Zr₂TiGeO₈ [No. 121] by r²SCAN -> unit cell volume 249.8 Å³, number of formula units Z 2
AgNO₃ [No. 18] by r²SCAN -> cell volume 131.6 Å³, number of atoms in the cell 10
LaCuAl₃ [No. 42] by MACE-MPA-0 (machine-learned potential) -> cell volume V 395.7 Å³, number of formula units Z 4
Bi2FeO6 [P42/mnm] by r2SCAN+U -> unit cell volume (18 atoms) 235.8 Å³
NaBaLaI₆ [No. 143] by WC -> cell volume V (9 atoms) 332.0 Å³
KNaCdSnS₄ [No. 82] by PET-OMAD-S (machine-learned potential) -> conventional cell volume 422.9 Å³, number of formula units Z 2
BaPb₃ [No. 166] by r2SCAN+rVV10 -> conventional cell volume (hexagonal axes) 1198 Å³, number of atoms in the cell 36
YAl₂BN₄ [No. 6] by GGA-PBE -> unit-cell volume 89.94 Å³, number of formula units Z 1
Ra₂YAsO₆ [No. 225] by PET-MAD-S 1.6 (machine-learned potential) -> cell volume 576.6 Å³, number of atoms in the cell 40
ordered Hf₀.₅Zr₀.₅S₁.₅Se₀.₅ [No. 6] by LDA -> unit cell volume (6 atoms) 129.4 Å³
SrRu₂Ga₃ [No. 191] by HSE06 -> unit cell volume (Z = 1) 110.0 Å³, volume per atom 18.33 Å³
CsK2CrF6 [P21/c] by r2SCAN+U -> cell volume 362.8 Å³, number of atoms in the cell 20, volume per atom 18.14 Å³
ZnSb2Te [R3m] by PBEsol+D3 -> cell volume V (hexagonal axes) 353.0 Å³, number of atoms in the cell 12
Hf3Cr3C4 [P3m1] by MACE-MPA-0 (machine-learned potential) -> unit-cell volume 123.6 Å³, number of atoms in the cell 10
MnNiV₂O₇ [No. 5] by r²SCAN (remark: not the ground state) -> cell volume 263.8 Å³, number of formula units Z 2
LiCuP4O12 [Cc] by r²SCAN -> unit cell volume 897.1 Å³, number of atoms in the cell 72
Sn4SSe2Te [Pmm2] by MACE-MPA-0 (machine-learned potential) -> volume of the unit cell 231.7 Å³, number of atoms in the cell 8, volume per atom 28.97 Å³
UTi3Tc4 [Pmmm] by r²SCAN -> volume of the unit cell 125.7 Å³, number of atoms in the cell 8, volume per atom 15.71 Å³
Sc₃GaC [No. 221] by PET-OMat-S (machine-learned potential) -> cell volume 90.16 Å³, number of atoms in the cell 5
Ga₄NPAs₂ [No. 111] by GGA-PBEsol -> volume of the conventional unit cell 149.9 Å³, number of formula units Z 1, volume per atom 18.74 Å³
MnFe₃ [No. 139] by r²SCAN -> unit cell volume 201.4 Å³, number of atoms in the cell 16
VMoH [No. 8] by GGA-PBE -> conventional cell volume 63.55 Å³, number of atoms in the cell 6
Hg₃SeS₂ [No. 5] by r2SCAN+D4 -> cell volume 302.6 Å³, number of formula units Z 2, volume per atom 25.22 Å³
Zr3Ti3B2S4 [P3m1] by r²SCAN -> unit-cell volume 184.4 Å³, number of formula units Z 1